Compound	Method	Remark	Result
Bi$_{2}$Se$_{3}$(0001) on top of InAs(111)A	r2SCAN+rVV10	-	W$_{sep}$ 0.47 J/m²; shortest distance across the interface 2.89 Å
Pt$_{2}$Te$_{3}$(0001) on top of Se(10-10)	r2SCAN+rVV10	this method failed a lab check: work of separation	W$_{sep}$ 0.27 J/m²
Mg$_{2}$NF(001) on top of NaI(100)	r2SCAN+rVV10	-	W$_{sep}$ 0.32 J/m²; shortest distance across the interface 2.34 Å; potential step due to the interface dipole -0.12 eV
NiSb(10-11) on top of InGaP$_{2}$(001) [zincblende (100)]	r2SCAN+rVV10	this method failed a lab check: work of separation	W$_{sep}$ 1.54 J/m²
CoAl(110)/W$_{2}$C(111) stack	r2SCAN+rVV10	-	W$_{sep}$ 3.48 J/m²; effective work of adhesion min(W$_{sep}$, 2γ_metal) 3.48 J/m²; wetting angle 73 °; vertical distance across the interface 1.76 Å
AuZn(110) on top of HfSe$_{3}$(001)	r2SCAN+rVV10	this method failed a lab check: work of separation	W$_{sep}$ 0.71 J/m²
Ni$_{2}$Si(001) on top of CuPN$_{2}$(110)	r2SCAN+rVV10	this method failed a lab check: work of separation	W$_{sep}$ 2.56 J/m²
ZnSe(110) on top of MgMoN$_{2}$(10-12)	r2SCAN+rVV10	-	W$_{sep}$ 0.60 J/m²; shortest distance across the interface 1.88 Å; potential step due to the interface dipole 0.05 eV
Pnma CoB(001) on P-62m TaN(10-10)	r2SCAN+rVV10	-	W$_{sep}$ 4.90 J/m²; shortest distance across the interface 1.47 Å; contact potential across the interface 1.11 eV
Zr(0001) on top of V$_{2}$GaC(0001)	r2SCAN+rVV10	-	W$_{sep}$ 4.19 J/m²; shortest distance across the interface 2.57 Å; contact potential across the interface -0.52 eV
Fm-3m MgSe(100) on I41/a CaZnF4(001)	r2SCAN+rVV10	-	W$_{sep}$ 1.19 J/m²; shortest distance across the interface 1.97 Å; potential step due to the interface dipole -0.45 eV
YI$_{3}$(0001) on top of LaVO$_{4}$(001)	r2SCAN+rVV10	-	W$_{sep}$ 0.24 J/m²; shortest distance across the interface 3.15 Å; potential step due to the interface dipole -0.25 eV
Pd$_{3}$Te$_{2}$(110) on top of Sc$_{5}$Si$_{3}$(0001)	r2SCAN+rVV10	-	W$_{sep}$ 3.31 J/m²; shortest distance across the interface 2.41 Å; contact potential across the interface 2.49 eV
In(101) on Sr-ended SrHfO3(101) (orthorhombic perovskite structure)	r2SCAN+rVV10	this method failed a lab check: a work of adhesion's change between two substrates	W$_{sep}$ 0.770 J/m²; effective work of adhesion min(W$_{sep}$, 2γ_metal) 0.770 J/m²; wetting angle 60.7 °
C2/m NbSb2(10-1) on Fd-3m ScNi2(100)	r2SCAN+rVV10	-	W$_{sep}$ 2.75 J/m²; shortest distance across the interface 2.47 Å; contact potential across the interface 0.933 eV
ScSb(100) on top of Pd(100)	r2SCAN+rVV10	-	W$_{sep}$ 2.93 J/m²; shortest distance across the interface 2.51 Å; contact potential across the interface -0.845 eV